Compound	Symmetry	Method	Result
PN2F5	P1, #1	r2SCAN+D4	conventional cell volume (8 atoms) 119.9 Å³
Nd2TiVO6	P4/mnc, #128	r2SCAN meta-GGA	conventional cell volume 236.8 Å³; number of atoms in the cell 20
ScRhAl	Pnma, #62	r2SCAN meta-GGA	conventional cell volume 203.0 Å³; number of atoms in the cell 12
KNaO	P-62m, #189	DFT (PBE)	conventional cell volume (9 atoms) 152.3 Å³
Li3TaO4 (trilithium tantalate)	P2/c, #13	r2SCAN meta-GGA	conventional cell volume 149.0 Å³; number of atoms in the cell 16; volume per atom 9.310 Å³
GeSi3O8	Immm, #71	PET-OMat-S (machine-learned potential)	conventional cell volume (24 atoms) 203.0 Å³; volume per atom 8.457 Å³
Pb3WO6	Fm-3m	DFT-LDA	conventional cell volume 610.9 Å³; number of atoms in the cell 40
Y2IrNi	Fm-3m	r2SCAN meta-GGA	conventional cell volume (Z = 4) 313.6 Å³; volume per atom 19.60 Å³
CsCl-type TaRu	-	DFT (PBE)	conventional cell volume (2 atoms) 31.97 Å³; volume per atom 15.99 Å³
CdHg4Zn3S8	P3m1, #156	DFT-LDA	conventional cell volume 357.1 Å³; number of atoms in the cell 16
YAG (yttrium aluminum garnet)	-	r2SCAN0	conventional cell volume 1704 Å³; number of formula units Z 8
AuIn7	Fm-3m, #225	r2SCAN meta-GGA	conventional cell volume 790.4 Å³; number of atoms in the cell 32; volume per atom 24.70 Å³
AgBC4N4 (silver tetracyanoborate)	P-43m, #215	PET-MAD-S 1.6 (machine-learned potential)	conventional cell volume (Z = 1) 187.7 Å³
Ruddlesden-Popper distrontium stannate	I4/mmm, #139	MACE-MPA-0 (machine-learned potential)	conventional cell volume (Z = 2) 214.2 Å³
IrPdO4	Cmmm, #65	SevenNet-0 (machine-learned potential)	conventional cell volume 134.1 Å³; number of formula units Z 2
Ti8CrGa2	Immm	r2SCAN meta-GGA	conventional cell volume (Z = 2) 360.4 Å³